Calculated properties

Crystal	Symmetry	System	Method	Remark	Result	measured
trigonal C₅CrSi₂W₂	P3m1, No. 156	in the unit cell of W₂HfSi₂C₅	GGA-PBEsol	-	average DOS within approximately ±0.2 eV of the Fermi level 0.420 states/eV per atom; spin polarisation near the Fermi level 2.78 %; maximum spin magnetic moment on a single atom 1.397 μ_B	-
orthorhombic Ba₂Bi₂Sc	Ibam, No. 72	-	r2SCAN+rVV10	-	bulk modulus 32 GPa	-
orthorhombic BiCuLa₂S₅	Pnma, No. 62	-	HSE06+SOC	-	S (undoped, τ ∝ 1/DOS, 900 K) 104 uV/K	-
cubic germanium telluride (111)/tungsten disulfide (0001) heterointerface	-	-	r2SCAN+rVV10 with HSE06 band edges	-	valence band offset of GeTe with respect to WS₂ 1.04 eV; conduction band offset of GeTe with respect to WS₂ -0.18 eV	-
trigonal Br₆CsGeSc	P312, No. 149	-	r2SCAN+rVV10 shifted to the HSE06 gap	-	n∞ 1.91; clamped-ion dielectric permittivity ε(∞) 3.63; real refractive index (589 nm) 1.98; double refraction at long wavelengths 0.070; Δn(589 nm) 0.100; Abbe's number 15	-
titanium disilicide (111) [Fddd]/Li₂PdO₂(001) interface	-	-	r2SCAN+rVV10	-	minimum atom–atom distance between film and substrate 1.78 Å; interface dipole Δ 1.85 eV	-
orthorhombic Si₃Y₂	Imm2, No. 44	-	r²SCAN	-	stiffness coefficient c44 26.8 GPa; stiffness coefficient c55 51.1 GPa; stiffness coefficient c66 64.7 GPa	-
pyrochlore yttrium zirconate	-	-	r²SCAN	-	frequency of the strongest IR mode 331 cm⁻¹; IIR of the strongest band 5418 km/mol; total infrared intensity 13266 km/mol; highest polar LO phonon frequency 694 cm⁻¹	-
ilmenite O₃SnTi	-	electron transport	r2SCAN+SOC	The undoped crystal's own electrons and holes change the coefficient by 10 μV/K or more up to 10¹⁸ per cm³ at 900 K, and the second set's often at heavier doping and lower temperature too. Those values hang on the gap, and on giving electrons and holes the same relaxation time. r2SCAN usually makes a gap too narrow. HSE06 gives these bands a gap of 1.88 eV	Seebeck coefficient at 900 K and a carrier concentration of 1e+18 cm⁻³ -695 uV/K; Seebeck coefficient at 900 K and a carrier concentration of 1e+19 cm⁻³ -624 uV/K; Seebeck coefficient at 900 K and a carrier concentration of 1e+20 cm⁻³ -427 uV/K; Seebeck coefficient at 900 K and a carrier concentration of 1e+21 cm⁻³ -228 uV/K	-
monoclinic F₂O₉Sr₂Ti₄	C2/m, No. 12	-	r²SCAN	-	one-dimensional rms displacement of Sr atoms at 298 K 0.099 Å; one-dimensional rms displacement of Ti atoms at 298 K 0.067 Å; one-dimensional rms displacement of O atoms at 298 K 0.092 Å; one-dimensional rms displacement of F atoms at 298 K 0.100 Å	-
orthorhombic Ba₃P₄Sn	Pnma, No. 62	-	r2SCAN+rVV10	-	first-neighbor distance r(P–P) 2.23 Å; shortest Sn–P bond length 2.46 Å; shortest Ba–P bond length 3.13 Å	-
Mn5Co3	Cmmm	-	r2SCAN+rVV10	-	elongation of the equilibrium crystal habit 1.01; flatness of the equilibrium crystal habit 1.003; area-weighted mean surface energy from the Wulff construction 2.63 J/m^2; 5 nm particle formation energy 0.074 eV/atom; sphericity Ψ of the equilibrium particle shape 0.96	-
monoclinic ordered Sc₂Te₂.₅S₀.₅	C2/m, No. 12	temperature: 300	Boltzmann equation in the hybrid HSE06	without scattering by electrons; metallic, and in good metals electrons carry most of the heat; the lattice part leaves out scattering by electrons, so may be too high	mean phonon thermal conductivity at room temperature from Boltzmann transport with the HSE06 hybrid functional 1.46 W/mK; lattice thermal conductivity along the least conductive direction at room temperature (BTE, HSE06) 1.00 W/mK; κph anisotropy ratio (max/min, 300 K, HSE06-BTE) 2.06	-
RbSc(SeO3)2	P63mc	holes	r2SCAN+SOC	-	Seebeck coefficient at 600 K and a carrier concentration of 1e+18 cm⁻³ 748 uV/K; Seebeck coefficient at 600 K and a carrier concentration of 1e+19 cm⁻³ 550 uV/K; Seebeck coefficient at 600 K and a carrier concentration of 1e+20 cm⁻³ 352 uV/K; Seebeck coefficient at 600 K and a carrier concentration of 1e+21 cm⁻³ 157 uV/K	-
orthorhombic AuCs₂F₈I	Immm, No. 71	-	r²SCAN	-	magnitude of the I quadrupole coupling constant 3895 MHz; highest nuclear quadrupole resonance frequency of iodine 1169 MHz	-
rhombohedral MnNa₃S₈Y₃	R3̄m, No. 166	-	r²SCAN	-	energy separation to the next valence band of the same spin 0.00 eV	-
monoclinic GaInO₅Sn	P2/m, No. 10	-	r²SCAN	-	shortest Ga–O bond length 1.84 Å; shortest Sn–O bond length 1.99 Å; shortest In–O bond length 2.08 Å	-
Ti2PdPtCu2Al2	P-4m2	-	r²SCAN	-	3d orbital population per Ti atom (occupied states) 2.9; occupied Ti 3d band centre relative to EF -2.23 eV; 4d orbital population per Pd atom (occupied states) 9.2; occupied Pd 4d band centre relative to EF -4.16 eV; 5d orbital population per Pt atom (occupied states) 8.9; occupied Pt 5d band centre relative to EF -4.40 eV	-
tetragonal AlCoIrMn	P4/nmm, No. 129	+2.4% uniaxial deformation along [001]	GGA-PBEsol	-	volume per atom 12.6 Å^3/atom	-
tetragonal Fe₄V₁₅W	P4/mmm, No. 123	-	r²SCAN	-	DOS at the Fermi level (SOC included) 0.89 per eV per atom; cohesive energy including spin-orbit coupling 4.83 eV/atom	-
monoclinic CsGaTe₂	C2/c, No. 15	-	HSEsol	-	ΔHf -0.83 eV/atom	-
VPt₂/zinc oxide (0001̄)	-	-	r²SCAN	-	γ_int 0.65 J/m^2	-
rhombohedral CCr₂Rh	R3m, No. 160	-	r²SCAN	-	shortest Cr–C bond length 1.96 Å; shortest Cr–Rh bond length 2.63 Å	-
orthorhombic molybdenum trioxide	Pnma, No. 62	-	r²SCAN	-	calculated density 4.33 g/cm3	density 4.69 g/cm³ (298 K)